Calculations on the vacancy-vacancy pair (Vac_O–Vac_O) in rock-salt magnesium monoxide with hybrid DFT (HSE06) (remark: shallow levels aren't counted) yield a most positive stable charge state of 4 e and a lowest stable charge state of 0 e. With DFT (r2SCAN), we obtain for ScHfZr3 (Cm) (+2.4% biaxial strain in the (001) plane, other dimensions held) a frequency of the lowest Γ-point optical mode (negative values denote imaginary frequencies) of 77.04 cm⁻¹. With DFT (r2SCAN), we obtain for LiCaNi2As2 (P-3m1) a ΔEf of -0.76 eV/atom. Calculations on SrAg2Ga (R-3m) (-1.6% uniaxial strain along [1-100]) with DFT (r2SCAN) yield a lattice parameter c of 16.13 angstrom, a mass per unit volume of 6.387 g/cc, a ⟨dNN⟩ of 2.800 angstrom, a minimum first-shell distance around Ga of 2.659 angstrom, a maximum first-shell bond length around gallium of 2.704 angstrom and an average strain perpendicular to the loading direction of 0.499 %. With DFT (r2SCAN), we obtain for La5Si2Bi (I4/mcm, #140) a total spin moment M_spin with spin–orbit coupling (SOC) of 2.83 μB per formula unit. Calculations on Zr3Ag2In4 (C2/m, #12) with DFT (r2SCAN) yield a Zr 4d partial density of states at the Fermi level per eV per Zr atom of 0.88, an Ag 4d partial density of states at the Fermi level per eV per Ag atom of 0.063, an In 5s partial density of states at the Fermi level per eV per In atom of 0.011 and an In 5p partial density of states at the Fermi level per eV per In atom of 0.17. With r2SCAN+rVV10, we obtain for non-crystalline hafnium lutetium titanium oxide (Hf0.64Lu0.3Ti0.06O1.85) (remark: a learned potential made the glass; this method failed its lab check; its conductivities tend to be low) a diffuson thermal conductivity (Allen-Feldman) at room temperature of 0.798 W m⁻¹ K⁻¹ and a thermal diffusivity κ/(ρc) at room temperature of 0.320 mm²/s. With DFT (r2SCAN), we obtain for half-Heusler ZrIrAs an electronic part of the relative permittivity (εel) of 16.7, an ionic part of the relative permittivity of 5.67, a refractive index (RI) of 4.08, a refractive index anisotropy (Δn) of 0.000, a reflectivity below the band gap of 0.368 and an electronic dipole polarizability of 11.5 Å³ per formula unit. Calculations on N incorporated on the O sublattice (N_O) in dibarium trisilicate (P21, #4) (2a site at (0.5, 0.36, 0.71)) with r2SCAN with HSE06 band edges yield an emission linewidth at room temperature for electron capture by the 0 charge state of 0.83 eV. With HSE06+SOC, we obtain for CB electrons in γ-lithium beryllium silicate a thermopower at room temperature for a doping level of 1e+18 cm⁻³ of -420 uV/K, a thermopower at room temperature for a doping level of 1e+19 cm⁻³ of -228 uV/K and a thermopower at room temperature for a doping level of 1e+20 cm⁻³ of -77 uV/K. Calculations on Ca2TiTaO6 (P21/m, #11) with r2SCAN+U yield a convex hull distance ΔE_hull of 0.0 meV per atom, a mass per unit volume of 5.64 g/cc and a formation energy with SOC of -3.392 eV/atom. With DFT (r2SCAN), we obtain for a (01-12) slab of Ca2Pd3Al (R-3m, #166) (outermost layer Ca, subsurface 2 Pd and, on the other side, outermost layer PdAl, subsurface Ca) a mean specific surface energy of 1.11 J/m² and a tensile surface stress averaged over both faces and all in-plane directions of 1.5 N/m. Calculations on Ti4CuNiAl6 (P-3m1) with SevenNet-0 (machine-learned potential) yield an arithmetic mean of the Voigt and Reuss shear moduli of 53.77 GPa, an E_Hill of 142.0 GPa, a highest zone-center phonon frequency of the computed cell of 482.1 cm⁻¹, a ΔH_mix relative to Ti2NiAl3 (P63/mmc) and Ti2CuAl3 (P63/mmc) of -2.183 meV per atom, an isotropic Poisson ratio (VRH) of 0.321 and a longitudinal sound velocity vl (polycrystalline) of 6.843 km/s. Calculations on C7H6Cl4N2O2 (Cc, #9) with r2SCAN+rVV10 shifted to the HSE06 gap yield an optical absorption edge at 1 μm⁻¹ (direct transitions only) of 3.82 eV, a calculated offset of the absorption onset above the band gap of 0.03 eV, an optical absorption edge at 10 μm⁻¹ (direct transitions only) of 3.86 eV, a coefficient of direct absorption for 589 nm light of 0.00 per μm and an ideal solar cell efficiency for a 0.5 μm thick absorber with direct absorption only of 0.2 %. With r2SCAN+rVV10, we obtain for C11H18N4S3 (P21, #4) a ratio of bulk modulus to shear modulus of 2.04, a longitudinal wave velocity of 3.49 km/s, a vt of 1.90 km/s, a mean sound speed of 2.12 km/s, a T_Debye of 299 K and a minimum lattice contribution to the thermal conductivity of 0.91 W m⁻¹ K⁻¹. With r2SCAN shifted to the HSE06 gap, we obtain for Bi2(SO4)3 (C2/c) a long-wavelength refractive index of 1.75, an electronic part of the relative permittivity (εel) of 3.08, a n at 589 nm of 1.78, an optical birefringence (λ → ∞) of 0.019, a Δn(589 nm) of 0.021 and an Abbe number Vd of 40.